{"compound": "PdCs₈I₆", "space_group": "Pm3̄m", "method": "r²SCAN+rVV10", "heat of formation [eV/atom]": -1.40}
{"compound": "HF₃", "space_group": "P2₁/m", "method": "rev-vdW-DF2", "heat of formation [eV/atom]": -0.75}